DFT results

| Formula | Symmetry | System | Theory | Remark | Result | expt. |
|---|---|---|---|---|---|---|
| amorphous Sn<sub>0.59</sub>In<sub>0.41</sub>O<sub>1.79</sub> | - | - | r2SCAN+rVV10 | a learned potential made the glass | mean Born charge (In) 3.36 e; mean Born charge (O) -2.10 e; mean Born charge (Sn) 4.05 e | - |
| orthorhombic Sc<sub>2</sub>S<sub>3</sub>(001) on a trigonal Ge<sub>2</sub>Sb<sub>2</sub>Te<sub>5</sub>(0001) substrate | - | - | r2SCAN+rVV10 with HSE06 band edges | - | valence offset (film less substrate) -0.90 eV; conduction offset (film less substrate) 0.70 eV | - |
| Pt<sub>3</sub>Mg<sub>2</sub>O<sub>8</sub> | C2/m, no. 12 | Sc dopant on a Mg site | r2SCAN with HSE06 band edges | - | unpaired electrons (charge +1) 0.00; unpaired electrons (charge 0) 1; unpaired electrons (charge -1) 0.00 | - |
| TaS<sub>4</sub> | C2/c, no. 15 | p-type carriers | HSE06 with spin–orbit coupling | - | Seebeck coefficient at 300 K (doping 1e+18 per cm³) 614 μV/K; Seebeck coefficient at 300 K (doping 1e+19 per cm³) 416 μV/K; Seebeck coefficient at 300 K (doping 1e+20 per cm³) 221 μV/K; Seebeck coefficient at 300 K (doping 1e+21 per cm³) 59 μV/K | - |
| GaPtSc<sub>2</sub> | P4/mmm, no. 123 | - | hybrid DFT (HSE06) | - | density of states within about 0.2 eV of the Fermi level 0.312 states/eV per atom; mean Fermi velocity 7.564 10⁵ m/s | - |
| zincblende AlAs | F-43m, no. 216 | C dopant on an As site paired with a Te dopant on an As site | hybrid DFT (HSE06) | - | binding energy (positive if they attract) (Fermi level at the valence band's top) 0.42 eV; binding energy (positive if they attract) (Fermi level at mid-gap) 0.42 eV; binding energy (positive if they attract) (Fermi level at the conduction band's bottom) 0.42 eV; binding energy (positive if they attract) (between neutral defects) 2.52 eV | - |
| Nd(SO4)(OH) | P21/c | Nd vacancy | r2SCAN with HSE06 band edges | - | zero phonon line (electron capture at charge -1) 4.54 eV; relaxation energy (electron capture at charge -1) 4.41 eV | - |
| Ga<sub>2</sub>Ni<sub>9</sub>Fe | P4/mmm, no. 123 | - | DFT (r2SCAN) | - | volume 11 Å³ per atom | - |
| Mn<sub>2</sub>NiTe<sub>3</sub> | P2<sub>1</sub>/m, no. 11 | - | r2SCAN+rVV10 | - | states at the Fermi level per eV per atom of its element (Ni 3d) 0.65; states at the Fermi level per eV per atom of its element (Mn 3d) 0.18; states at the Fermi level per eV per atom of its element (Te 5s) 0.006; states at the Fermi level per eV per atom of its element (Te 5p) 0.38 | - |
| Rh<sub>2</sub>RuCuZr<sub>8</sub> | I4/mmm, no. 139 | - | DFT (r2SCAN) | - | volume 19 Å³ per atom | - |
| CaMnTiP<sub>3</sub>O<sub>12</sub> | Cc, no. 9 | - | r2SCAN+U shifted to the HSE06 gap | - | calculated onset above band gap 0.15 eV; onset of direct absorption at 10 per μm 3.22 eV; direct absorption at 589 nm 0.00 per μm; efficiency of an ideal solar cell 0.5 μm thick by direct absorption 8.2 % | - |
| Pd<sub>7</sub>HfP<sub>2</sub> | I4/mmm, no. 139 | - | DFT (r2SCAN) | - | shear modulus 60 GPa; Young's modulus 161 GPa | - |
| AuNa<sub>2</sub>KS<sub>2</sub> | Pnnm, no. 58 | - | r2SCAN with spin–orbit coupling | - | valence spin splitting 0.00 meV; valence spin splitting coefficient α 0.00 eV Å; conduction spin splitting 0.00 meV; conduction spin splitting coefficient α 0.00 eV Å | - |
| ordered W<sub>0.5</sub>Mo<sub>0.5</sub>Co<sub>3</sub> | Pmm2, no. 25 | - | r2SCAN with spin–orbit coupling | - | orbital moments (spins along c, Mo) -0.003 μB; orbital moments (spins along b, Mo) 0.001 μB | - |
| monoclinic Al<sub>13</sub>Fe<sub>4</sub> | - | - | DFT (r2SCAN) | - | elastic constant (C46) 0.2 GPa | - |
| B1 CeN | - | - | DFT (LDA) | - | lattice constant a 4.960 Å | a = 5.02 Å (NaCl type) |